Computed values

When BaZnSe2 in I-42d is calculated with HSEsol, the magnetic moment per formula unit is 0.00 μB.

We ran r2SCAN on TcPt in P-6m2 and found that its net moment is 0.00 μB/formula unit.

When cubic perovskite BaO3Ru in Pm-3m is calculated with PBE (remark: doubtful), the net magnetic moment is 1.52 μB per formula unit.

We ran r2SCAN on BaIrO6Sn in P312 (remark: another spin order may be lower) and found that its magnetic moment is 3.00 μB per formula unit.